Simulation summary

Pb3ZrHfSnO9 [Pm]
functional: MACE-MPA-0 (machine-learned potential)
unit-cell volume: 220.9 Å³
number of atoms in the cell: 15

Al6PSb5 [P3m1]
functional: PBEsol
unit-cell volume (12 atoms): 331.2 Å³